DFT results

LaYCo2 in Amm2, orthorhombic
functional: r2SCAN
K0: 46 GPa